Simulation summary

Formula  Space group  Functional  Incompressibility [GPa]  expt.
La2RuIr3Si4 (lanthanum ruthenium iridium silicide)  P-4m2, No. 115  r2SCAN  150  -
HgAl2GeAs4  I-42m  r2SCAN  69  -
Ba3In2As4  C2/m  SevenNet-0 (machine-learned potential)  26  -
Ti5MoN6  C2/m  r2SCAN  307  -
Cd7S4Te2Se  Imm2, No. 44  Stillinger-Weber (force field)  54  -
MnTaS4 (manganese tantalum sulfide)  Pmn21, No. 31  r2SCAN+rVV10  40  -
LiTiCu4 intermetallic  F-43m, No. 216  PET-OMAD-S (machine-learned potential)  119  -
HfZrNiS4 (hafnium zirconium nickel sulfide)  Cm, No. 8  N12  79  -
SrPt3Al2  P6/mmm  r2SCAN  140  -
wurtzite boron monophosphide  -  r2SCAN  170  BP (F-43m): bulk modulus 175 GPa (polycrystal, 298 K)
Sc3Pt4Zn  P4/mmm  r2SCAN  159  -
SnBa2GeO6  Fm-3m, No. 225  r2SCAN  167  -